First-principles data

[DFT (r2SCAN)] PdPt2As (Cmcm): L* (CIELAB colour) = 79, CIELAB red-green coordinate a* = 2, CIELAB b* = 3, CIELAB chroma = 3